Compound	Space group	Functional	Remark	Result
trigonal TlAu3Se2	P-3m1, No. 164	r2SCAN+rVV10	-	cell volume V (Z = 1) 156.7 Å³
tetragonal In5CN4	I4/m, No. 87	PBEsol	-	conventional cell volume 255.5 Å³; number of formula units Z 2
cubic Y2NiRh	Fm-3m, No. 225	r2SCAN	-	volume of the conventional unit cell (16 atoms) 313.6 Å³
cubic BaCrO3	-	PET-OMat-S (machine-learned potential)	not the ground state	unit cell volume 63.16 Å³; number of atoms in the cell 5
monoclinic Y6Pt3AlGa2	C2, No. 5	r2SCAN	-	unit cell volume (24 atoms) 552.6 Å³
monoclinic AlGaN2	Cm, No. 8	SevenNet-l3i5+D3(BJ) (machine-learned potential)	-	unit-cell volume 175.1 Å³; number of formula units Z 4
trigonal Sn3TeI2Br2	P-3m1, No. 164	r2SCAN+rVV10	-	unit-cell volume (Z = 1) 286.6 Å³
TaNbMo8	Cmmm	r2SCAN	-	unit cell volume 321.5 Å³; number of atoms in the cell 20
InGaS2	Pmn21	PBEsol	-	cell volume 168.9 Å³; number of formula units Z 2
In2GaAl2P5	Cm	MACE-MPA-0+D3(BJ) (machine-learned potential)	-	unit-cell volume 447.9 Å³; number of formula units Z 2
trigonal Cd12S9TeSe2	P31m, No. 157	r2SCAN	-	unit cell volume 642.0 Å³; number of atoms in the cell 24
orthorhombic ordered LaCuAs0.75P0.25	Imm2, No. 44	r2SCAN	-	unit-cell volume (24 atoms) 506.2 Å³